Calculated properties

We ran r2SCAN on SnSi3C4 (space group Cm) and found that its unit-cell volume is 191.7 Å³, its number of formula units Z is 2 and its volume per atom is 11.98 Å³.
When TiMoGeSi3 (space group C2) is calculated with PET-OMat-S (machine-learned potential), the unit-cell volume (12 atoms) is 171.4 Å³.
When Ru2CuNi (space group Pmmm) is calculated with PET-OMat-S (machine-learned potential), the unit-cell volume (4 atoms) is 50.61 Å³.
When α-Li2IrO3 (space group C2/m) is calculated with vdW-DF-cx, the unit-cell volume is 217.7 Å³, the number of atoms in the cell is 24 and the volume per atom is 9.070 Å³.